According to r²SCAN+rVV10, Sr2O3H2 [P-3m1, no. 164] has an electron mass (in the ab plane) of 0.48 m_e and an electron mass (along c) of 0.51 m_e.

According to r²SCAN+U, PaRuV2O8 [Cmmm] has an electron mass (along b) of 5.2 m_e, an electron mass (along a) of 6.3 m_e and an electron mass (along c) of 46 m_e.